First-principles data

[r2SCAN+rVV10] CsRb3In2Br6 (C2/m): V/N = 39.7 A^3/atom
[r2SCAN0] Sr3BN3 (P4/mmm): V/N = 17.4 A^3/atom
[r2SCAN] La3MnN5 (I4/mcm): V/N = 14.7 A^3/atom
[GFN1-xTB (tight binding)] GeSi5 (C222), +3% biaxial strain in the (001) plane: V/N = 23.1 A^3/atom